Within r²SCAN, the 189Os Mössbauer spectrum of BaOs4Sb12 (space group Im-3) is found to have an isomer shift against a source of ¹⁸⁹Ir (Os) of 0.82 mm/s.